Simulation summary

FeP2TeO8 (space group P-1) / HSE06 / calculated minimum vertical gap between the valence and conduction bands: 3.10 eV / calculated fundamental gap including spin–orbit effects: 3.03 eV